Computed values

- alpha-Dy2S3: r²SCAN volume of the conventional unit cell 429.2 Å³, number of atoms in the cell 20
- NpPaTlO6 in No. 74: r²SCAN unit-cell volume (Z = 4) 707.4 Å³
- Zr3Mn4Si4 in Immm: r²SCAN cell volume V 342.8 Å³, number of formula units Z 2
- Mg2BaO3 in No. 71: r²SCAN unit-cell volume 158.6 Å³, number of formula units Z 2
- Au2B2S2TeSe in No. 5: r²SCAN volume of the unit cell 303.8 Å³, number of atoms in the cell 16
- AuRh4La2Sb3 in No. 115: r²SCAN volume of the unit cell (10 atoms) 213.3 Å³
- AlGa2BAs4 in No. 160: HSE06 unit-cell volume (hexagonal axes) 493.9 Å³, number of formula units Z 3
- SnSiGe2 in Cm: RPBE unit cell volume (8 atoms) 213.3 Å³, volume per atom 26.66 Å³
- alpha-NiS in P63/mmc: PET-OMat-S (machine-learned potential) volume of the conventional unit cell (4 atoms) 53.32 Å³
- PbSrO2 in No. 26: r2SCAN+rVV10 unit cell volume 139.4 Å³, number of formula units Z 2, volume per atom 17.43 Å³
- GaInZn2MgO6 in No. 6: r2SCAN+D4 unit cell volume 259.6 Å³, number of formula units Z 2, volume per atom 11.80 Å³
- cubic VCaO3: PET-OMat-S (machine-learned potential) cell volume (Z = 1) 57.08 Å³, volume per atom 11.42 Å³
- BaPbBiSbS6 in Cm: PBE cell volume V (20 atoms) 541.6 Å³
- IrI2Br2 in No. 2: r2SCAN+rVV10 volume of the unit cell 1924 Å³, number of formula units Z 12
- AlZr2HfN in No. 63: MS-PBEl unit cell volume (20 atoms) 344.9 Å³
- Cu2TiAs2 in P-3m1: LDA volume of the conventional unit cell 75.83 Å³, number of atoms in the cell 5
- chalcopyrite CuGaS2 in I-42d: PBE unit cell volume (16 atoms) 307.0 Å³, volume per atom 19.19 Å³
- Ag3RhLa4 in No. 25: HSEsol volume of the conventional unit cell (8 atoms) 214.6 Å³
- chalcopyrite InAgS2 in No. 122: PBEsol cell volume V 381.6 Å³, number of atoms in the cell 16, volume per atom 23.85 Å³
- Cs2SCl6 in Fm-3m: PET-OMAD-S (machine-learned potential) unit cell volume (Z = 4) 1052 Å³
- Ti5Hf3N8 in No. 99: SevenNet-l3i5 (machine-learned potential) unit cell volume 168.8 Å³, number of formula units Z 1, volume per atom 10.55 Å³
- BiGaBa6O2 in No. 123: SevenNet-l3i5 (machine-learned potential) unit cell volume 340.0 Å³, number of atoms in the cell 10, volume per atom 34.00 Å³
- LuB2C2 in P4/mbm: PBEsol cell volume V 94.90 Å³, number of formula units Z 2, volume per atom 9.490 Å³
- Ba5O4S in No. 87: r2SCAN+rVV10 cell volume (Z = 2) 466.2 Å³
- PtCoNi6 in No. 187: EAM (force field) unit cell volume 89.12 Å³, number of atoms in the cell 8
- SnSrO3 in No. 148: MACE-MPA-0 (machine-learned potential) unit cell volume (hexagonal axes, Z = 6) 457.3 Å³
- Nd3CaON3 in No. 123: r²SCAN unit cell volume 132.0 Å³, number of formula units Z 1
- CNb2 in No. 164: PBE unit cell volume (Z = 1) 42.34 Å³
- La3PTe2 in No. 71: r2SCAN+rVV10 unit cell volume (Z = 2) 379.2 Å³
- InAl3Bi4 in Cm: PBEsol unit-cell volume 534.4 Å³, number of formula units Z 2
- GaPt2YSi in No. 129: r²SCAN unit cell volume (Z = 2) 177.2 Å³, volume per atom 17.72 Å³
- Zn2PaPuO8 in Cmmm: r²SCAN unit cell volume 307.4 Å³, number of atoms in the cell 24